Simulation summary

According to r2SCAN+rVV10, the Fm-3m Ni (110)/P6_3/mmc MoTe2 (0001) interface has a shortest distance across of 2.38 Å and an interface dipole of -0.0313 eV.
According to r²SCAN, Sr2GaNbO6 (Fm-3m) has a volume of 12.3 Å³ per atom.
According to PBEsol, InGaNSb (#160) (remark: without LO-TO splitting) has a top optical phonon of 605 cm⁻¹.
According to r2SCAN+rVV10, C12H18N2S4 (#14) has an energy above hull of 178 meV/atom, a cohesive energy of 4.38 eV/atom and a density of 1.50 g/cm³.